{"formula": "Fe2VAl", "sg": "P4/mmm", "xc": "r2SCAN", "electrons per atom (filled shells, Fe 3d)": 7.0, "band centre from the Fermi level (filled shells, Fe 3d) [eV]": -2.33, "electrons per atom (filled shells, V 3d)": 3.9, "band centre from the Fermi level (filled shells, V 3d) [eV]": -3.05, "electrons per atom (filled shells, Al 3p)": 2.4, "band centre from the Fermi level (filled shells, Al 3p) [eV]": -4.30}
{"formula": "C13H9ClOS", "sg": "P21", "xc": "r²SCAN+rVV10", "elastic constant (C11) [GPa]": 22.8, "elastic constant (C12) [GPa]": 7.6, "elastic constant (C13) [GPa]": 6.2, "elastic constant (C22) [GPa]": 17.0, "elastic constant (C23) [GPa]": 11.9, "elastic constant (C33) [GPa]": 14.7}
{"formula": "NbFeCo", "sg": "Imma", "xc": "r2SCAN", "bulk modulus [GPa]": 182}
{"formula": "R-3m B6As(10-11) on P4/nmm BaHCl(001)", "xc": "r²SCAN+rVV10", "work of separation [J/m²]": 0.70, "shortest distance across [Å]": 1.90, "interface dipole [eV]": 1.60}
{"formula": "CaBi4O9", "sg": "P2/c", "case": "O vacancy, site 2f at 0.5 0.43 0.25", "xc": "r²SCAN with HSE06 band edges", "remark": "further charges may be stable; From another starting structure this defect rearranged the whole cell, so a lower form exists, its energies are upper limits, and its levels may be wrong", "emission width at 300 K (hole capture at charge -1) [eV]": 0.52}
{"formula": "Ca2Pd4AgSb3", "sg": "P-4m2", "xc": "r2SCAN", "nearest neighbours (Pd–Sb) [Å]": 2.54, "nearest neighbours (Pd–Ag) [Å]": 2.67, "nearest neighbours (Ca–Sb) [Å]": 3.41}
{"formula": "LaY15O24", "sg": "C2", "xc": "r²SCAN shifted to the HSE06 gap", "refractive index at long wavelengths": 1.89, "electronic permittivity": 3.58, "refractive index at 589 nm": 1.92, "birefringence at long wavelengths": 0.002, "birefringence at 589 nm": 0.002, "Abbe number": 43}
{"formula": "ZnGeAsP", "sg": "I212121", "xc": "r2SCAN", "powder d [pm/V]": 110, "largest d with pump and harmonic polarised alike [pm/V]": 150, "Miller ratio [pm/V]": 0.087}
{"formula": "MnPO3F·2H2O", "sg": "P-1", "xc": "r²SCAN+U+rVV10", "Neel temperature [K]": 4.6, "mean field temperature [K]": 8.1, "Curie Weiss temperature [K]": -5.5, "magnon bandwidth [meV]": 0.94, "fastest magnon speed [km/s]": 0.46, "slowest magnon speed [km/s]": 0.17}
{"formula": "CePaTi2O8", "sg": "I-4", "xc": "r2SCAN", "site moments (Ce) [μB]": 0.81, "site moments (Pa) [μB]": 0.09}
{"formula": "AsP", "sg": "C2/m", "xc": "r²SCAN+rVV10", "mean Bader charge (As) [e]": 0.09, "mean Bader charge (P) [e]": -0.09}
{"formula": "Sr3Th2PuN6", "sg": "C2/m", "xc": "r2SCAN", "electron density of states mass [m_e]": 1.9, "effective density of conduction states at 300 K [per cm³]": 6.7e+19, "distance to the next conduction band of its spin [eV]": 0.10, "distance to the conduction bottom of the other spin [eV]": 0.16, "hole mass [m_e]": 0.87, "hole density of states mass [m_e]": 1.3}
{"formula": "V4CrFe", "sg": "P4/mmm", "case": "(001) plane strained biaxially by -1%", "xc": "HSE06", "lowest optical phonon at the zone centre (negative if imaginary) [cm⁻¹]": 127.6}
{"formula": "Rb3AuPb4", "sg": "Pmmn", "xc": "r²SCAN shifted to the HSE06 gap + spin-orbit coupling", "calculated onset above band gap [eV]": 0.10, "onset of direct absorption at 10 per μm [eV]": 1.15, "direct absorption at 589 nm [per μm]": 45, "efficiency of an ideal solar cell 0.5 μm thick by direct absorption [%]": 21.1}
{"formula": "K3NaTh2O6", "sg": "C2/c", "xc": "r2SCAN", "electron density of states mass [m_e]": 0.49, "effective density of conduction states at 300 K [per cm³]": 8.7e+18, "distance to the next conduction band [eV]": 0.66, "hole mass [m_e]": 6.1, "hole density of states mass [m_e]": 8.6, "effective density of valence states at 300 K [per cm³]": 6.3e+20}
{"formula": "NpSe4Cl6", "sg": "P-1", "xc": "r²SCAN+rVV10", "mean electron effective mass [m_e]": 6.50}
{"formula": "V6Ga2Al", "sg": "P-1", "xc": "r2SCAN", "elastic constant (C45) [GPa]": 16.6, "elastic constant (C46) [GPa]": 23.2, "elastic constant (C56) [GPa]": 5.6}
{"formula": "Cd7S2Te5", "sg": "R3m", "xc": "PBEsol", "lowest optical phonon at the zone centre (negative if imaginary) [cm⁻¹]": 17.02, "mean lattice thermal conductivity at 300 K [W/(m K)]": 2.969, "lattice thermal conductivity across the c axis at 300 K [W/(m K)]": 3.039, "lattice thermal conductivity along the c axis at 300 K [W/(m K)]": 2.830, "mean lattice thermal conductivity at 300 K with a single isotope of each element [W/(m K)]": 3.002}
{"formula": "BiScO4", "sg": "Cmmm", "case": "Sc(Bi) defect", "xc": "DD-RSH-CAM", "transition level above valence band (-1/-2) [eV]": 2.24, "transition level below conduction band (-1/-2) [eV]": 0.42}
{"formula": "ordered Hg0.25Cd0.75Te", "sg": "Amm2", "xc": "r2SCAN", "density [g/cm³]": 6.162, "mean distance to the nearest neighbour [Å]": 2.839, "lattice constant a [Å]": 4.644, "lattice constant b [Å]": 9.279, "lattice constant c [Å]": 13.11, "mean distance from the Hg site to its 4 nearest neighbours [Å]": 2.848}
{"formula": "KLiPuBr6", "sg": "P-31c", "xc": "r²SCAN+rVV10 shifted to the HSE06 gap", "refractive index at 589 nm (across c)": 1.97, "refractive index at 589 nm (along c)": 1.89}
{"formula": "Ti6Mn5Co", "sg": "Immm", "xc": "r2SCAN", "net magnetic moment [μB/atom]": 0.32}
{"formula": "Ca8Mn3N8", "sg": "C2/m", "xc": "r2SCAN", "resistivity times mean free path along worst axis [×10⁻¹⁶ Ω m²]": 854, "spin polarisation of current [%]": -100}
{"formula": "Tl3Ce2BiSe6", "sg": "C2/m", "xc": "r²SCAN+rVV10", "net magnetic moment [μB/atom]": 0.00}
{"formula": "KAgZrF6", "sg": "P312", "case": "at 20 GPa", "xc": "HSE12+SOC", "calculated band gap [eV]": 4.89}
{"formula": "Mn7F16", "sg": "R-3", "xc": "r²SCAN+U", "electron mass (in the ab plane) [m_e]": 19}
{"formula": "CaBi2O4", "sg": "C2/m", "xc": "r²SCAN+rVV10", "mean electron effective mass [m_e]": 0.51}
{"formula": "LiSn(NH2)3", "sg": "P21/c", "xc": "r²SCAN and r²SCAN+rVV10", "electronic permittivity": 3.32, "ionic permittivity": 1.49, "refractive index": 1.82, "birefringence": 0.030, "reflectance below the gap": 0.085, "electronic polarisability [Å³ per formula unit]": 12.0}
{"formula": "beta-TeO2", "case": "Cu(i) defect, defect formation energy minimized over growth conditions", "xc": "r²SCAN+rVV10 with HSE06 band edges", "remark": "further charges may be stable", "formation energy with Fermi level at valence band top (charge +2) [eV]": -1.77, "formation energy with Fermi level at valence band top (charge +1) [eV]": -0.44, "formation energy with Fermi level at valence band top (charge -1) [eV]": 5.07}
{"formula": "FeCo4", "sg": "C2/m", "xc": "r2SCAN", "states at the Fermi level per eV per atom of its element (Fe 3d)": 0.39, "states at the Fermi level per eV per atom of its element (Co 3d)": 0.74}
{"formula": "YZnAl", "sg": "P63/mmc", "case": "(11-28)-oriented surface", "xc": "r2SCAN", "surface energy [J/m2]": 1.31}
{"formula": "Bi2OSe2", "sg": "Cmc21", "xc": "HSE06 + spin-orbit coupling", "undoped Seebeck coefficient (a, 600 K) [μV/K]": -364, "undoped Seebeck coefficient (a, 900 K) [μV/K]": -285, "undoped Seebeck coefficient (b, 600 K) [μV/K]": -330, "undoped Seebeck coefficient (b, 900 K) [μV/K]": -254, "undoped Seebeck coefficient (c, 600 K) [μV/K]": -144, "undoped Seebeck coefficient (c, 900 K) [μV/K]": -71}